Simulation summary

intermetallic Ta5Ni13Pd2 in No. 59 by r²SCAN → volume of the conventional unit cell (Z = 2) 498.4 Å³, volume per atom 12.46 Å³
ScZr2N3 (scandium zirconium nitride) in No. 71 by r²SCAN → unit cell volume 141.7 Å³, number of atoms in the cell 12, volume per atom 11.81 Å³
Ag3SbSe4 in Pmn21 by r2SCAN+rVV10 → volume of the unit cell 418.4 Å³, number of formula units Z 2
CaZn2AlSi in Imm2 by r2SCAN-L → unit-cell volume (10 atoms) 181.2 Å³
CsCaBr3 (cesium calcium bromide) in No. 140 by r2SCAN+rVV10 → unit cell volume (20 atoms) 719.0 Å³
PtAu2CrO6 in P2 by r2SCAN+U → unit-cell volume 245.0 Å³, number of formula units Z 2
Sn2CSi in P21/m by GGA-PBEsol → volume of the conventional unit cell 168.2 Å³, number of formula units Z 2, volume per atom 21.03 Å³
intermetallic CaAg2In in No. 225 by r2SCAN-L → volume of the unit cell 349.7 Å³, number of atoms in the cell 16
BiInHf2Ti4O16 in No. 13 by r2SCAN+rVV10 → unit-cell volume 530.9 Å³, number of formula units Z 2
KAlO2 (potassium aluminum oxide) in No. 122 by r2SCAN+D3(BJ) → volume of the conventional unit cell (Z = 4) 226.3 Å³
In3GaSe4 in R3m by PET-OMAD-S+D3(BJ) (machine-learned potential) → conventional cell volume (hexagonal axes) 627.8 Å³, number of formula units Z 3
intermetallic Zr2Ta2AgAu in No. 99 by HSE → volume of the unit cell 115.2 Å³, number of atoms in the cell 6
CuPt-type InGaAs2 by LDA → volume of the conventional unit cell (hexagonal axes) 299.0 Å³, number of formula units Z 3
In3AsSb2 in I-4m2 by PET-MAD-S 1.6 (machine-learned potential) → cell volume V (12 atoms) 391.9 Å³
SrH2GeO2BrCl in No. 8 by GGA-PBEsol → unit-cell volume (16 atoms) 261.5 Å³
LiCaBr5 (lithium calcium bromide) in No. 62 by r²SCAN → unit-cell volume (28 atoms) 864.1 Å³
KRhAs in P4/nmm by r2SCAN+rVV10 → volume of the conventional unit cell 166.7 Å³, number of formula units Z 2
intermetallic Li4Sr in No. 139 by r²SCAN → unit-cell volume (Z = 2) 289.1 Å³
Ge3C in No. 186 by GGA-PBEsol → unit cell volume 136.0 Å³, number of formula units Z 2
Sr2TiRuO6 (strontium titanium ruthenium oxide) in No. 87 by r²SCAN → volume of the conventional unit cell (20 atoms) 241.3 Å³
K3PtIn3O8 (potassium platinum indium oxide) in No. 166 by r²SCAN → conventional cell volume (hexagonal axes) 675.9 Å³, number of atoms in the cell 45, volume per atom 15.02 Å³
TaTi2C2N in P-3m1 by PET-OMAD-S (machine-learned potential) → volume of the conventional unit cell 60.32 Å³, number of formula units Z 1
TaNb5As2P4 in No. 1 by PET-MAD-S 1.6 (machine-learned potential) → unit cell volume 197.6 Å³, number of atoms in the cell 12
WPBr in No. 160 by PET-OMAD-S+D3(BJ) (machine-learned potential) → cell volume (hexagonal axes, 9 atoms) 162.6 Å³, volume per atom 18.06 Å³
Ca3Ir4Ge4 (calcium iridium germanide) in No. 217 by GGA-PBEsol → volume of the conventional unit cell 431.6 Å³, number of formula units Z 2
W24N47Cl in No. 1 by r2SCANh → cell volume (Z = 1) 1440 Å³
CsCu3Se2 (cesium copper selenide) in No. 164 by r2SCAN+rVV10 → unit cell volume (6 atoms) 171.2 Å³
wurtzite Si0.5Ge0.5 by PET-OMat-S (machine-learned potential) → cell volume (4 atoms) 87.80 Å³, volume per atom 21.95 Å³
HgV2O6 (mercury vanadium oxide) in No. 12 by r2SCAN+D4 → conventional cell volume (Z = 2) 219.4 Å³, volume per atom 12.19 Å³
CaZn3S4 (calcium zinc sulfide) in No. 31 by r²SCAN → conventional cell volume (80 atoms) 1639 Å³, volume per atom 20.49 Å³
Cd2Hg2SSe3 in No. 156 by Stillinger-Weber (force field) → conventional cell volume 217.0 Å³, number of formula units Z 1, volume per atom 27.12 Å³
chalcopyrite CdGeAs2 in No. 122 by vdW-DF-cx → conventional cell volume (Z = 4) 402.1 Å³